Simulation summary

[r²SCAN] W4RhAl5 in P4/m: unit cell volume (Z = 1) = 148.3 Å³, volume per atom = 14.83 Å³
[MACE-MPA-0 (machine-learned potential)] Cr3AgO8 in C2/m, no. 12: volume of the conventional unit cell (Z = 2) = 341.5 Å³, volume per atom = 14.23 Å³